| compound | symmetry | case | functional | result |
|---|---|---|---|---|
| orthorhombic Al2ClF5 | Cmcm, No. 63 | - | r2SCAN+rVV10 | mass density 2.41 g/cm^3; energy above the lowest-energy combination of other phases 98 meV/atom; cohesive energy 5.12 eV per atom |
| orthorhombic Pd3Pb2S2 (palladium lead sulfide) | Imma, No. 74 | - | PBE | V/N 21.8 Å³/atom |
| cubic Mn4Rh3Te4 (manganese rhodium telluride) | P-43m, No. 215 | - | r2SCAN+rVV10 | mass density 7.79 g/cm^3; cohesive energy 4.19 eV per atom; total density of states (TDOS) at EF 0.37 per eV per atom |
| wurtzite CdS | P63mc | at 6 GPa | PBEsol | volume strain εV -7.783 % |
| rhombohedral Ca3LuSb3 (calcium lutetium antimonide) | R3c, No. 161 | - | r2SCAN with spin-orbit coupling | ΔSO (r2SCAN+SOC) 0.623 eV; VB-edge spin splitting Δv from r2SCAN 0.000 meV; αR (VBM, r2SCAN) 0.02 eV Å; conduction-band-edge spin splitting calculated with r²SCAN 0.000 meV; valley splitting Δv of the valence band edge at the r²SCAN level 0.000 meV |
| orthorhombic TiSCl | Pmmn, No. 59 | - | rev-vdW-DF2 | magnetization M 0.00 μ_B/atom |
| trigonal SbTeI | P3m1, No. 156 | - | r2SCAN+rVV10 | ε(0) 35.8 |
| cubic RaAc2O4 (radium actinium oxide) | Fd-3m, No. 227 | - | HSE06 | formation enthalpy -3.09 eV per atom |
| cubic ordered Ba0.5Sr0.5Pd | Fm-3m, No. 225 | - | r2SCAN | formation enthalpy -0.50 eV per atom |
| rhombohedral AuIrS2 (gold iridium sulfide) | R-3m, No. 166 | - | vdW-DF3-opt2 | magnetization M 0.00 μ_B/atom |
| tetragonal UIr2Ge2 (uranium iridium germanide) | P4/nmm, No. 129 | - | PBE | maximum local magnetic moment 1.96 μB; magnetisation μ0M 0.00 T; absolute DOS spin polarization at EF 0.0 %; lowest energy among non-FM spin configurations, referenced to FM -44 meV per magnetic atom |
| C3Bi | R-3m | - | r2SCAN+rVV10 | mass density 5.81 g/cm^3; energy above the lowest-energy combination of other phases 42 meV/atom; cohesive energy 6.38 eV per atom; total density of states (TDOS) at EF 0.01 per eV per atom |
| rhombohedral BaSnF4 (barium tin fluoride) | R-3m, No. 166 | at the lattice parameters of SrSnF4 | HSE06@PBE | calculated minimum direct band gap 4.811 eV |
| anatase TiO2 | - | +3% biaxial strain parallel to (110) | PBEsol | strain component in the direction normal to (110) -3.265 % |
| TaSiC2 | P-4m2 | - | r2SCAN | near-Fermi-level density of states (DOS, window half-width ≈ 0.2 eV) 0.504 states/eV per atom; ⟨vF⟩ 4.204 10⁵ m/s; shear modulus (VRH average) 69.57 GPa; Hill Young's modulus EH 187.5 GPa; C11 368.0 GPa; C12 93.88 GPa |
| monoclinic KSO2Cl | P21, No. 4 | - | r2SCAN | magnetization M 0.00 μ_B/atom |